First-principles data

MACE-MPA-0 (machine-learned potential) gives the Sc-Mn-Ni compound Sc<sub>2</sub>MnNi<sub>3</sub> (space group P6<sub>3</sub>/mmc) a volume per atom of 14.2 Å³ per atom.
DFT (r2SCAN) gives TaNbMnRu (space group P4mm) a volume per atom of 14.9 Å³ per atom.
DFT (r2SCAN) gives Ti<sub>3</sub>HgC<sub>2</sub> (titanium mercury carbide) (space group P6<sub>3</sub>/mmc) a volume per atom of 13.2 Å³ per atom.
DFT (r2SCAN) predicts that Mg6Ga3Sn (space group P21/c) has a volume per atom of 21.3 Å³ per atom.